Simulation summary

KO8Se2Y [C2/m] was studied in HSE06 hybrid DFT, where its calculated band gap equals 6.09 eV. Within r2SCAN meta-GGA, Au4Ba2InSn3 [P-4m2] is found to have an unscreened Drude plasma frequency ħω_p of 4.91 eV, a lowest principal unscreened plasma frequency of 4.16 eV, a lowest plasmon energy of 10.85 eV, a localized surface plasmon resonance quality factor −ε_1/ε_2 at 633 nm of 0.35, a solar absorptance α_s (opaque) of 39 % and a luminous transmittance of a 10 nm thick film of 32 %. Within PET-OMAD-S+D3(BJ) (machine-learned potential), Ga2Mg2Se3Te2 [P-3m1] is found to have a formation enthalpy of -0.74 eV/atom. Within r²SCAN+rVV10, C12H8FeN4S2 [C2/c] is found to have an electron occupation of the 1s subshell per hydrogen atom of 0.6, a centroid of the occupied H 1s PDOS (E_VBM = 0) of -7.04 eV, an electron occupation of the 3p subshell per sulfur atom of 4.2 and a centroid of the occupied S 3p PDOS (E_VBM = 0) of -3.60 eV. AlIn2N5Y2 [R-3m] (sheared by +4.5% between the [0001] and [11-20] axes) was studied in DFT (PBEsol), where its static dielectric constant κ equals 40.5. Within r2SCAN meta-GGA, As3PSn4 [P4/mmm] (remark: metallic, and in good metals electrons carry most of the heat) is found to have a bulk modulus divided by modulus of rigidity of 1.67, a P-wave velocity V_P of 4.50 km s⁻¹, a transverse sound velocity of 2.59 km s⁻¹, a mean acoustic wave velocity of 2.88 km s⁻¹, a Debye characteristic temperature of 301 K and a minimum lattice thermal conductivity of 0.66 W m⁻¹ K⁻¹. Br6CrKRb2 [P2_1/c] was studied in r²SCAN+U+rVV10, where its energy above the convex hull equals 25 meV/atom and its density equals 3.71 g/cm3. CoAlGe [Pnma] was studied in r2SCAN meta-GGA, where its average partial charge on cobalt by Bader partitioning equals -1.31 e, its average partial charge on aluminum by Bader partitioning equals 1.93 e and its average partial charge on germanium by Bader partitioning equals -0.61 e. Within r²SCAN+rVV10, the (101) surface of CuIn3As2Se2 [P-4m2] (ending in Cu over Se) is found to have a work function of 4.70 eV. Ta2Te [P4/nmm] was studied in PBEsol+SOC, where its room-temperature resistivity equals 120.0 μΩ-cm. Within r2SCAN meta-GGA, AgLaMg4 [P-62m] is found to have a CIE L* of 85, a CIE a* of -1, a CIE b* of 8 and a CIELAB chroma C* of 8. Within r2SCAN meta-GGA, orthorhombic BaSi2 [Pnma] (at 600 K) is found to have a lattice contribution to the thermal conductivity along a within one grain of size 100 nm of 0.57 W m⁻¹ K⁻¹, a phonon thermal conductivity in the b direction inside one 100 nm grain of 0.68 W m⁻¹ K⁻¹ and an intragrain lattice thermal conductivity along c for a grain size of 100 nm of 0.62 W m⁻¹ K⁻¹. amorphous aluminum silicon yttrium oxide (Si/(Al+Si+Y) = 0.18, Y/(Al+Si+Y) = 0.08) was studied in r²SCAN+rVV10 (remark: a learned potential made the glass), where its clamped-ion relative permittivity equals 2.80 and its ε_static equals 8.61. Within r²SCAN+rVV10 with HSE06 band edges, L12 CuAu3 (111) deposited on rhombohedral Ge4As2Te7 (0001) (remark: this method failed a lab check: a barrier's change between two metals on one substrate) is found to have a p-type Schottky barrier height of 0.06 eV. LiS2Tb [R-3m] was studied in HSE06 hybrid DFT (remark: 4f levels left out), where its calculated smallest direct band-gap energy E_g,dir equals 3.87 eV. Within r2SCAN meta-GGA, the AlCoDy4 (331) surface [F-43m] is found to have a surface energy γ of 1.26 J/m². Within r²SCAN, against HSE06's band edges, interstitial Ni in MgHgZn2S4 [I-42m] is found to have a donor transition level below the conduction band minimum of 1.06 eV and a depth of the deepest CTL from the closest band edge of 1.06 eV. Within optB86b-vdW, HfAuCu4 [F-43m] (at 8 GPa) is found to have a volume per atom of 13.1 Å³/atom. NpO4Rb2 [I4/mmm] was studied in r2SCAN meta-GGA, where its m_e* in the ab plane equals 1.5 m0. potassium triniobate (KNb3O8) [Cmcm] (using the r²SCAN-relaxed structure) was studied in QSGW, where its calculated smallest direct band-gap energy E_g,dir equals 5.99 eV. Ba5BiGe2 [I4/mcm] was studied in r2SCAN meta-GGA, where its magnitude of the Bi quadrupole coupling constant equals 162 MHz and its highest Bi NQR frequency equals 27.0 MHz. Within the learned potential PET-MAD, at its own relaxed structure and not DFT's, GaLaMg2O5 [P-1] is found to have a volume V after geometry optimisation with a machine-learned force field of 12.05 Å³/atom, a formation energy ΔE_f with structures relaxed and evaluated by a machine-learned interatomic potential of -2.851 eV/atom and an energy relative to competing phases from a machine-learning potential at its own optimized geometries of 126 meV/atom. Within r²SCAN+rVV10, CeLaS4Tl2 [P2/m] is found to have an electron band mass of 5.20 m0. Within r2SCAN meta-GGA, Al3GaN4 [P-43m] (absolute temperature 600 K) is found to have a cubic anharmonicity of the forces at classical thermal amplitudes as a percentage of the harmonic term of 17, a four-phonon share of heat-carrying phonon scattering in per cent of 4 and a percentage contribution of tunneling to thermal conductivity of 1. Within r2SCAN meta-GGA, In5La4Sr [P4/mmm] is found to have an unscreened Drude plasma frequency ħω_p of 3.15 eV, a lowest principal unscreened plasma frequency of 2.59 eV, a lowest plasmon energy of 10.16 eV, a localized surface plasmon resonance quality factor −ε_1/ε_2 at 633 nm of 0.22, a solar absorptance α_s (opaque) of 39 % and a luminous transmittance of a 10 nm thick film of 22 %. CuPSe2SiZn [I-42d] was studied in HSE06 hybrid DFT, where its calculated smallest direct band-gap energy E_g,dir equals 1.92 eV. Mg4HfIn7 [P-3m1] was studied in r2SCAN meta-GGA, where its volume-specific absorption cross-section σ_abs/V of a small sphere in H₂O (400–700 nm) equals 6.4 μm²/μm³ and its volume-specific absorption cross-section σ_abs/V of a small sphere in H₂O (700–1350 nm) equals 1.9 μm²/μm³. Al3Hf3NiPd2 [P-62m] was studied in r2SCAN meta-GGA, where its intraband plasma frequency equals 3.07 eV, its r.m.s. Fermi speed equals 5.03 ×10⁵ m/s, its product of electrical resistivity ρ and carrier mean free path λ equals 26.7 ×10⁻¹⁶ Ω m², its smallest intraband plasma frequency equals 1.06 eV, its maximum plasma energy ħω_p equals 5.11 eV and its resistivity scaling figure of merit ρλ for the best axis equals 9.72 ×10⁻¹⁶ Ω m². ScNiSi [Pnma] was studied in r2SCAN meta-GGA, where its plasma frequency along the a axis equals 2.7 eV, its ω_p (E ∥ b) equals 4.6 eV and its ħω_p,c equals 2.4 eV. The point defect Al(Zn) in F6ReZn [R-3] (1/4 substitution) was studied in DFT (PBEsol), where its ΔE_sub equals -2.34 eV. beryllium sulfide (BeS) [R3m] was studied in r2SCAN meta-GGA, where its minimum beryllium–sulfur bond distance d_min equals 2.11 Å. Within r²SCAN+D3(BJ), C10H6Se2 [P-1] (at 0.5 GPa) is found to have an electron band mass of 1.30 m0.